Calculated properties

| Compound | Space group | Theory | Remark | Result |
|---|---|---|---|---|
| Ra₅N₃ | C2/m | r2SCAN+rVV10 | - | magnetic moment 0.00 μB per formula unit |
| Co₂B₂O₅ | C2 | r²SCAN | - | total magnetic moment 0.00 μB per formula unit |
| L12 FePt₃ | Pm-3m | SCAN+rVV10 | not the ground state | net moment per formula unit 4.51 μB |
| Co₂Pt₃Al₅ | Cmmm | r²SCAN | another spin order may be lower | magnetic moment per formula unit 2.18 μB |
| InZrSe₃ | P-3m1 | r2SCAN+rVV10 | - | net magnetic moment 0.00 μB per formula unit |
| GdNbO₄ | P2/c | GGA-PBEsol | other calculations of this phase find no net moment | net magnetic moment 7.00 μB per formula unit |
| CsIn2Sb2 | I4/mmm | r2SCAN+rVV10 | - | net moment per formula unit 0.00 μB |
| AgMn(SeO₄)₂ | C2/m | r²SCAN | - | M_tot per f.u. 0.00 μ_B |
| VTcBr₂Cl₄ | C2 | r2SCAN+rVV10 | - | net moment 0.00 μB/formula unit |
| Sc₂Se₂S | R-3m | r2SCAN+rVV10 | - | magnetic moment 0.00 μB/formula unit |
| ZrTiZn₄ | F-43m | r²SCAN | - | total spin moment 2.5 μB/formula unit |
| TaNiB₂ | Cmcm | GGA-PBEsol | - | magnetic moment per formula unit 0.00 μB |